compound; space group; system; functional; result
Ti₂I₅Br; No. 38; (001) in-plane biaxial strain of +1%; PBEsol+DMFT; electronic heat capacity coefficient 49.368 mJ/(mol K²)
LaB₂C; No. 166; -; r2SCAN, quasi-harmonic to first order, at constant pressure, with the electrons' part, if any; r2SCAN isobaric heat capacity at 300 K 68.4 J/(mol K)